First-principles data

With r²SCAN, we obtain for Cu1 Rh2 Ti3 (Cmmm, #65) an imaginary dielectric function ε2 (interband only) at 3 eV of 16 and an imaginary dielectric function ε2 (interband only) at 5 eV of 13.
Calculations on Al3 Ba5 Ga2 Ge1 (P-6m2, #187) with r²SCAN yield a stiffness matrix element C11 of 63.7 GPa, a stiffness matrix element C12 of 19.6 GPa, a stiffness matrix element C13 of 19.4 GPa, a stiffness matrix element C33 of 67.9 GPa and a stiffness matrix element C44 of 21.2 GPa.
With PET-OMat-S (machine-learned potential), we obtain for In2B3AsSb4 (R3m) an elastic constant C44 of 26.85 GPa, a VRH Poisson's ratio of 0.292, an empirical-model Hv of 4.602 GPa, a longitudinal sound velocity vl (polycrystalline) of 4.205 km/s, a speed of sound (shear waves, polycrystal) of 2.280 km/s and an elastic Debye temperature θD of 265.0 K.
With r2SCAN+rVV10, we obtain for Bi2 Pb2 S1 Te4 (P-3m1, #164) a tellurium 5s occupation number per atom of 1.8, a centroid of the occupied Te 5s PDOS (E_VBM = 0) of -10.77 eV, a tellurium 5p occupation number per atom of 4.4, a centroid of the occupied Te 5p PDOS (E_VBM = 0) of -2.24 eV, a sulfur 3p occupation number per atom of 4.7 and a centroid of the occupied S 3p PDOS (E_VBM = 0) of -2.64 eV.
Calculations on Dy on Sr's site in Sr5Ga6O14 (P21/c) (site 4e at 0.16 0.09 0.47, in the growth that favours it most) with r2SCAN with HSE06 band edges yield a formation energy E_f of the defect with charge +1 for a Fermi level at the top of the valence band of -2.60 eV and a formation energy E_f of the defect with charge -1 for a Fermi level at the top of the valence band of 6.58 eV.
With GFN1-xTB (tight binding), we obtain for Nb1 S1 Se1 (P3m1, #156) (4/4 superlattice) a density of states within about 0.4 eV of the Fermi energy of 0.956 states/eV per atom.
With r²SCAN, we obtain for Y2NiGe (P21/m) a calculated density of 5.90 g/cm^3, an E_compound − E_competing phases of 35 meV atom⁻¹, a cohesive energy of 4.92 eV atom⁻¹ and an electronic density of states at the Fermi level N(EF) of 0.26 per eV per atom.
Measurements on unstrained CuInS2 (chalcopyrite, I-42d) find a refractive index of 2.6. Calculations on chalcopyrite CuInS2 (I-42d) (+3% uniaxial strain along [100], other dimensions held) with GGA-PBEsol yield a spectral reflectance at 589 nm of 29.00 %, an index of refraction at 589 nm of 2.887, an optical constant k at λ = 589 nm of 1.075, an index of refraction at 193 nm of 2.165 and an optical constant k at λ = 193 nm of 1.795.
With r2SCAN+U, we obtain for Ag2 Cl6 Mg1 Mn1 (R3, #146) a m*_DOS (electrons) of 0.35 m0, a 300 K effective density of conduction-band states NC of 5.3e+18 cm⁻³, an energy separation to the next conduction band of the same spin of 0.74 eV, an effective mass of holes of 4.6 m0, a valence-band density-of-states effective mass of 6.2 m0 and a NV (300 K) of 3.9e+20 cm⁻³.
Calculations on Co3 Fe4 Pd1 (110) (I41/amd, #141) (8.1 Å slab) with r²SCAN yield a surface energy of 2.2 J/m^2.
Calculations on Co2 O5 P1 (C2/c, #15) (calculated at 300 K) with r2SCAN+U yield a 50% quantile of the κL-weighted phonon frequency distribution of 85 cm-1 and a 90% quantile of the κL-weighted phonon frequency distribution of 224 cm-1.
Calculations on B4 Zr5 (P-6m2, #187) with r²SCAN yield a calculated density of 6.29 g/cm^3, an E_compound − E_competing phases of 15 meV atom⁻¹, a cohesive energy of 6.61 eV atom⁻¹ and an electronic density of states at the Fermi level N(EF) of 0.41 per eV per atom.
With r²SCAN, we obtain for Cr1 Ge6 Ti2 (C222, #21) a modulus of rigidity (G) of 91.8 GPa, an elastic modulus of 215 GPa, a negative ratio of transverse to axial strain of 0.17, a calculated density of 6.94 g/cm^3, a bulk modulus B of 107 GPa and a universal elastic anisotropy (AU) of 0.07.
With r2SCAN+SOC, we obtain for conduction electrons in ordered Sr0.2Ca0.8O (C2/m, #12) a thermoelectric power (TEP) at 300 K with doping of 1e+18 per cubic centimetre of -528 μV K⁻¹, a thermoelectric power (TEP) at 300 K with doping of 1e+19 per cubic centimetre of -332 μV K⁻¹, a thermoelectric power (TEP) at 300 K with doping of 1e+20 per cubic centimetre of -150 μV K⁻¹ and a thermoelectric power (TEP) at 300 K with doping of 1e+21 per cubic centimetre of -41 μV K⁻¹.
With r²SCAN, we obtain for Ni9 Y1 Zr2 (R-3m, #166) a volume of 13 Å³/atom.
Calculations on ordered AuIn0.5Ga0.5S2 (I-4, #82) with r²SCAN yield a volume of 23 Å³/atom.